{"compound": "Cu[B(OH)4]Cl", "space_group": "P4/n", "system": "(001) surface, ending in Cl over 4 H, from the bulk band edges", "method": "DFT (r2SCAN)", "surface electron affinity [eV]": 5.41}
{"compound": "As2 Mn3 O8(011) slab", "space_group": "P21/c, No. 14", "system": "outermost layer a half layer of O, subsurface Mn, a half layer of O and As, from the bulk band edges", "method": "r2SCAN+U", "surface electron affinity [eV]": 4.27}